Simulation summary

hexagonal Pt3Pd3GeSi2 (P-62m) was studied in r2SCAN, where its volume of the conventional unit cell (9 atoms) equals 133.2 Å³.

Within PBE, orthorhombic CoAuSi2 (Pmn21) is found to have a cell volume V of 114.4 Å³ and a number of atoms in the cell of 8.

tetragonal PbPd2O4 (I41/a) was studied in PBE, where its conventional cell volume equals 360.6 Å³ and its number of atoms in the cell equals 28.

Within rigid-ion Morse (force field), ideal beta-cristobalite GeO2 (Fd-3m) is found to have a volume of the conventional unit cell of 499.2 Å³ and a number of atoms in the cell of 24.